HSE06 gives the potassium nickel oxide K2NiO2 in I4/mmm a unit cell volume (10 atoms) of 201.9 Å³.
WC gives ScN in P63/mmc a unit cell volume of 46.00 Å³ and a number of atoms in the cell of 4.
r2SCAN+rVV10 gives CsAsF6 in R-3 a unit cell volume (hexagonal axes) of 385.9 Å³ and a number of atoms in the cell of 24.
PBE predicts that the niobium chromium phosphide Nb3CrP3 in Cmcm has a unit cell volume of 872.5 Å³ and a number of formula units Z of 8.
r2SCAN+SOC gives wurtzite ZnPo a unit cell volume of 128.4 Å³ and a number of atoms in the cell of 4.
OFR2 gives the zinc silicide Zn2Si in Fm-3m a unit cell volume of 196.4 Å³ and a number of formula units Z of 4.
MACE-MPA-0 (machine-learned potential) predicts that Fe9PtSn2 in Cmmm has a unit cell volume of 328.4 Å³ and a number of atoms in the cell of 24.
PET-MAD-S 1.6 (machine-learned potential) gives intermetallic BaCaMg4Bi4 in Cmme a unit cell volume of 1243 Å³, a number of formula units Z of 4 and a volume per atom of 31.07 Å³.
revPBE+D3 predicts that 2H-WSe2 in P63/mmc has a unit cell volume (6 atoms) of 114.4 Å³.
PBE predicts that the tungsten oxide WO3 in R-3c has a unit cell volume (hexagonal axes, 24 atoms) of 337.1 Å³.
HSE06 predicts that Sr3SiCl2 in Immm has a unit cell volume (12 atoms) of 381.4 Å³.
r2SCAN predicts that the barium beryllium oxide BaBeO2 in Cmce has a unit cell volume (32 atoms) of 416.3 Å³ and a volume per atom of 13.01 Å³.